At the HSE06 level, the complex formed by a substitutional O impurity at the N site and a substitutional S impurity at the N site in wurtzite GaN (space group P6₃mc) shows a binding energy (positive if they attract) (Fermi level at the valence band's top) of -0.43 eV, a binding energy (positive if they attract) (Fermi level at mid-gap) of -0.43 eV, a binding energy (positive if they attract) (Fermi level at the conduction band's bottom) of -0.24 eV and a binding energy (positive if they attract) (between neutral defects) of -0.24 eV.
At the r²SCAN level, the complex formed by a substitutional Ca impurity at the Hf site and a substitutional Mg impurity at the Hf site in monoclinic HfO₂ (remark: the host may rearrange around Ca_Hf–Mg_Hf(0); the host may rearrange around Ca_Hf(0)) shows a binding energy (positive if they attract) (Ca_Hf(0) + Mg_Hf(0) → Ca_Hf–Mg_Hf(0)) of 1.03 eV.
According to HSE06, the complex formed by an interstitial H atom and an interstitial H atom in 3C-SiC (space group F4̄3m) has a binding energy (positive if they attract) (H_i(+1) + H_i(+1) → H_i–H_i(+2)) of -0.33 eV and a binding energy (positive if they attract) (H_i(-1) + H_i(+1) → H_i–H_i(0)) of 1.43 eV.
According to HSE06, the complex formed by a substitutional Ge impurity at the Zr site and a substitutional Si impurity at the Zr site in baddeleyite (ZrO₂) (remark: a level of Ge_Zr–Si_Zr may be missing) has a binding energy (positive if they attract) (Fermi level at the host's own trapped hole's level) of 0.14 eV, a binding energy (positive if they attract) (Fermi level at mid-gap) of 0.47 eV and a binding energy (positive if they attract) (between neutral defects) of 0.47 eV.